Computed values

[DFT (r2SCAN)] Ir5Zn2SiB2 (P4/mbm): field gradient Vzz (Zn) = 3.26 ×10²¹ V/m², field gradient's asymmetry (Zn) = 0.52, quadrupole coupling size (Zn) = 9.61 MHz, highest NQR line (Zn) = 2.75 MHz, field gradient Vzz (Si) = 3.15 ×10²¹ V/m², field gradient's asymmetry (Si) = 0.00
[DFT (r2SCAN)] orthorhombic Cr₃B₄ (chromium boride) (Immm), neutral Cr vacancy (V_Cr), site 2a at 0 0 0, Cr-rich: unrelaxed formation energy = 2.19 eV, change of net moment = 1.4 μB